With a learned potential, we obtain for amorphous Al25.6Si12O62.4 a specific mass of 2.676 g/cc, an atomic number density ρ0 of 79.549 atoms/nm³ and an average cation coordination of 4.282. Calculations on amorphous GeAsTeSe (atomic ratio Ge:As:Te:Se = 21:26:43:10) with r²SCAN+rVV10 (remark: a learned potential made the glass) yield a gravimetric density of 5.170 g/cc, an elastic modulus of 21.695 GPa, a mean coordination number (MCN) of 2.700, a bond length averaged over all bonds of 2.580 Å and a formation energy relative to the pure elements of 0.041 eV atom⁻¹. With r²SCAN+U, we obtain for ZnSc2CrO6 (space group P-1) a volumetric mass density of 4.22 g/cc and a formation energy ΔEcp relative to the most competing phases of 90 meV atom⁻¹. Calculations on cuprous aluminum tetrachloride (space group P-42c) with r²SCAN+rVV10 yield a volumetric mass density of 2.75 g/cc, a formation energy ΔEcp relative to the most competing phases of 7 meV atom⁻¹ and a cohesive energy of 3.63 eV atom⁻¹.